Computed values

| Crystal | Space group | Method | Remark | Result |
|---|---|---|---|---|
| orthorhombic SnCa$_{2}$ | - | r²SCAN + SOC | The undoped crystal's own electrons and holes change the coefficient by 10 μV/K or more up to 10¹⁹ per cm³ at 600 K and up to 10²⁰ at 900 K, and the second set's often at heavier doping and lower temperature too. Those values, of which some even have their sign reversed, hang on the gap, and on giving electrons and holes the same relaxation time. r2SCAN usually makes a gap too narrow. HSE06 gives these bands a gap of 0.37 eV | n$_{i}$(300 K) 2.9e+16 cm⁻³; n$_{i}$(600 K) 2e+18 cm⁻³; n$_{i}$(900 K) 1.2e+19 cm⁻³ |
| SrAg2SnS4 | I222 | r²SCAN + SOC | The undoped crystal's own electrons and holes change the coefficient by 10 μV/K or more up to 10¹⁸ per cm³ at 600 K and up to 10¹⁹ at 900 K, and the second set's often at heavier doping and lower temperature too. Those values hang on the gap, and on giving electrons and holes the same relaxation time. r2SCAN usually makes a gap too narrow. HSE06 gives these bands a gap of 1.11 eV | n$_{i}$(300 K) 1.1e+14 cm⁻³; n$_{i}$(600 K) 7.8e+16 cm⁻³; n$_{i}$(900 K) 9.5e+17 cm⁻³ |
| RuScP | P$\bar{6}$2m, #189 | HSE06 + SOC | - | n$_{i}$(300 K) 7.1e+21 cm⁻³; n$_{i}$(600 K) 7.1e+21 cm⁻³; n$_{i}$(900 K) 7.1e+21 cm⁻³ |
| Zn$_{4}$NaAs$_{3}$ | R$\bar{3}$m, #166 | HSE06 + SOC | - | n$_{i}$(600 K) 8e+16 cm⁻³; n$_{i}$(900 K) 1.4e+18 cm⁻³ |
| WGe$_{2}$ | Pnma, #62 | HSE06 + SOC | - | n$_{i}$(300 K) 2.4e+20 cm⁻³; n$_{i}$(600 K) 2.8e+20 cm⁻³; n$_{i}$(900 K) 3.3e+20 cm⁻³ |
| HgAs$_{2}$ | P$\bar{3}$m1, #164 | r²SCAN + SOC | The undoped crystal's own electrons and holes change the coefficient by 10 μV/K or more up to 10¹⁸ per cm³ at 300 K, up to 10¹⁹ at 600 K and up to 10²⁰ at 900 K, and the second set's often at heavier doping and lower temperature too. Those values, of which some even have their sign reversed, hang on the gap, and on giving electrons and holes the same relaxation time. r2SCAN usually makes a gap too narrow. HSE06 gives these bands a gap of 0.26 eV | n$_{i}$(300 K) 5e+17 cm⁻³; n$_{i}$(600 K) 8e+18 cm⁻³; n$_{i}$(900 K) 2.7e+19 cm⁻³ |
| Ta$_{2}$MgS$_{4}$ | Imm2, #44 | r²SCAN + SOC | The undoped crystal's own electrons and holes change the coefficient by 10 μV/K or more up to 10¹⁸ per cm³ at 300 K, up to 10¹⁹ at 600 K and up to 10²⁰ at 900 K, and the second set's often at heavier doping and lower temperature too. Those values, of which some even have their sign reversed, hang on the gap, and on giving electrons and holes the same relaxation time. r2SCAN usually makes a gap too narrow. HSE06 gives these bands a gap of 0.48 eV | n$_{i}$(300 K) 1.5e+17 cm⁻³; n$_{i}$(600 K) 5.1e+18 cm⁻³; n$_{i}$(900 K) 2.3e+19 cm⁻³ |
| GaTi$_{3}$C$_{2}$ MAX phase | - | HSE06 + SOC | - | n$_{i}$(300 K) 8e+21 cm⁻³; n$_{i}$(600 K) 8e+21 cm⁻³; n$_{i}$(900 K) 8.1e+21 cm⁻³ |
| Cd$_{5}$OS$_{4}$ | I$\bar{4}$m2, #119 | HSE06 + SOC | - | n$_{i}$(900 K) 1e+15 cm⁻³ |
| Al$_{5}$C$_{3}$N | P6$_{3}$mc, #186 | HSE06 + SOC | - | n$_{i}$(900 K) 8.7e+15 cm⁻³ |
| MgGeP$_{2}$ | P$\bar{4}$m2, #115 | r²SCAN + SOC | The undoped crystal's own electrons and holes change the coefficient by 10 μV/K or more up to 10¹⁸ per cm³ at 600 K and up to 10¹⁹ at 900 K, and the second set's often at heavier doping and lower temperature too. Those values, of which some even have their sign reversed, hang on the gap, and on giving electrons and holes the same relaxation time. r2SCAN usually makes a gap too narrow. HSE06 gives these bands a gap of 1.01 eV | n$_{i}$(300 K) 5.4e+14 cm⁻³; n$_{i}$(600 K) 4.2e+17 cm⁻³; n$_{i}$(900 K) 5.1e+18 cm⁻³ |
| Sc$_{2}$GeSe$_{4}$ | Fd$\bar{3}$m, #227 | HSE06 + SOC | - | n$_{i}$(600 K) 3.5e+15 cm⁻³; n$_{i}$(900 K) 3.1e+17 cm⁻³ |
| RhPSe | P213 | HSE06 + SOC | - | n$_{i}$(900 K) 7.2e+15 cm⁻³ |
| Al$_{4}$CdSb$_{4}$S | R3m, #160 | HSE06 + SOC | - | n$_{i}$(600 K) 1.9e+14 cm⁻³; n$_{i}$(900 K) 1.6e+16 cm⁻³ |
| CuInSiTe4 | I-4 | HSE06 + SOC | - | n$_{i}$(900 K) 8e+15 cm⁻³ |
| Mg$_{2}$BaSb$_{2}$ | P$\bar{3}$m1, #164 | HSE06 + SOC | - | n$_{i}$(600 K) 8e+14 cm⁻³; n$_{i}$(900 K) 6.7e+16 cm⁻³ |
| Cu2ZnSnS4 | P-42c | r²SCAN + SOC | The undoped crystal's own electrons and holes change the coefficient by 10 μV/K or more up to 10¹⁸ per cm³ at 600 K and up to 10¹⁹ at 900 K, and the second set's often at heavier doping and lower temperature too. Those values, of which some even have their sign reversed, hang on the gap, and on giving electrons and holes the same relaxation time. r2SCAN usually makes a gap too narrow. HSE06 gives these bands a gap of 1.28 eV | n$_{i}$(300 K) 9.8e+14 cm⁻³; n$_{i}$(600 K) 3.1e+17 cm⁻³; n$_{i}$(900 K) 3.1e+18 cm⁻³ |
| Bi$_{2}$Ba$_{5}$OSe | P4/mmm, #123 | r²SCAN + SOC | The undoped crystal's own electrons and holes change the coefficient by 10 μV/K or more up to 10¹⁸ per cm³ at 600 K and up to 10¹⁹ at 900 K, and the second set's often at heavier doping and lower temperature too. Those values hang on the gap, and on giving electrons and holes the same relaxation time. r2SCAN usually makes a gap too narrow. HSE06 gives these bands a gap of 0.44 eV | n$_{i}$(300 K) 1.4e+16 cm⁻³; n$_{i}$(600 K) 7.7e+17 cm⁻³; n$_{i}$(900 K) 4.3e+18 cm⁻³ |
| SnSrBa | Pnma, #62 | r²SCAN + SOC | The undoped crystal's own electrons and holes change the coefficient by 10 μV/K or more up to 10¹⁹ per cm³ at 600 K and up to 10²⁰ at 900 K, and the second set's often at heavier doping and lower temperature too. Those values, of which some even have their sign reversed, hang on the gap, and on giving electrons and holes the same relaxation time. r2SCAN usually makes a gap too narrow. HSE06 gives these bands a gap of 0.33 eV | n$_{i}$(300 K) 3.3e+16 cm⁻³; n$_{i}$(600 K) 2.3e+18 cm⁻³; n$_{i}$(900 K) 1.5e+19 cm⁻³ |
| Ba2Sb2O2Se3 | C2/m | HSE06 + SOC | - | n$_{i}$(900 K) 2.4e+16 cm⁻³ |
| ordered Ba$_{2}$AuAs$_{0.5}$P$_{0.5}$ | P2/m, #10 | HSE06 + SOC | - | n$_{i}$(600 K) 2.2e+16 cm⁻³; n$_{i}$(900 K) 1e+18 cm⁻³ |
| AlNaGe | P4/nmm, #129 | r²SCAN + SOC | The undoped crystal's own electrons and holes change the coefficient by 10 μV/K or more up to 10²⁰ per cm³ at 300 K, up to 10²¹ at 600 K and up to 10²¹ at 900 K, and the second set's often at heavier doping and lower temperature too. Those values hang on the overlap, and on giving electrons and holes the same relaxation time. r2SCAN can close a real gap. HSE06 gives these bands no gap | n$_{i}$(300 K) 1.5e+20 cm⁻³; n$_{i}$(600 K) 2e+20 cm⁻³; n$_{i}$(900 K) 2.6e+20 cm⁻³ |